Computed values

With DFT-PBEsol, we obtain for Co<sub>3</sub>Cu [P-6m2] (+0.8% biaxial strain in the (0001) plane) an ε<sub>zz</sub> (z normal to the (0001) plane) of -0.518 %. Calculations on Sn<sub>2</sub>Ge<sub>2</sub>Si<sub>3</sub> [R3m] (-1.6% biaxial strain in the (0001) plane) with DFT-r2SCAN yield an ε<sub>zz</sub> (z normal to the (0001) plane) of 0.664 %.